{"compound": "B₂AsSb", "space_group": "P4̄m2, no. 115", "system": "+3.6% biaxial strain in the (001) plane, other dimensions held", "method": "GGA-PBEsol", "lowest q = 0 optical phonon frequency ν_opt (minus sign if imaginary) [cm^-1]": 153.8}
{"compound": "Mg₂SrSi₂", "space_group": "P3̄m1, no. 164", "method": "PET-OMAD-S (machine-learned potential)", "lowest q = 0 optical phonon frequency ν_opt (minus sign if imaginary) [cm^-1]": 125.3}
{"compound": "cubic SrF2", "space_group": "Fm-3m", "experimental value": "thermal conductivity 8 W/(m K) (undoped)", "method": "GGA-PBEsol", "lowest q = 0 optical phonon frequency ν_opt (minus sign if imaginary) [cm^-1]": 216.6, "lattice thermal conductivity (κ_xx + κ_yy + κ_zz)/3 at 300 K [W/(m·K)]": 8.751, "directionally averaged lattice thermal conductivity at 300 K without isotope scattering [W/(m·K)]": 8.764}
{"compound": "Ti2Cd", "space_group": "I4/mmm", "method": "r²SCAN", "lowest q = 0 optical phonon frequency ν_opt (minus sign if imaginary) [cm^-1]": 104.1}
{"compound": "α-quartz SiO₂", "space_group": "P3₁21, no. 152", "experimental value": "thermal conductivity 7.5 W/(m K) (quartz, 298 K, approximate), thermal conductivity 6.69 W/(m K) (quartz, single crystal, in the basal plane, approximate value), thermal conductivity 10 W/(m K) (quartz, single crystal, along c, 300 K)", "method": "GGA-PBEsol", "lowest q = 0 optical phonon frequency ν_opt (minus sign if imaginary) [cm^-1]": 120.6, "lattice thermal conductivity (κ_xx + κ_yy + κ_zz)/3 at 300 K [W/(m·K)]": 5.539, "κ_L (⊥ c, 300 K) [W/(m·K)]": 4.192, "lattice thermal conductivity in the c direction at 300 K [W/(m·K)]": 8.233, "directionally averaged lattice thermal conductivity at 300 K without isotope scattering [W/(m·K)]": 5.550}
{"compound": "L12 Ni3Ge", "space_group": "Pm-3m", "method": "SevenNet-0 (machine-learned potential)", "lowest q = 0 optical phonon frequency ν_opt (minus sign if imaginary) [cm^-1]": 130.3}
{"compound": "B3N2P", "space_group": "I-4m2", "method": "GGA-PBE", "lowest q = 0 optical phonon frequency ν_opt (minus sign if imaginary) [cm^-1]": 354.3}
{"compound": "hcp Ru", "space_group": "P6₃/mmc, no. 194", "system": "at 1.5 GPa", "method": "GFN1-xTB (tight binding)", "lowest q = 0 optical phonon frequency ν_opt (minus sign if imaginary) [cm^-1]": 160.4}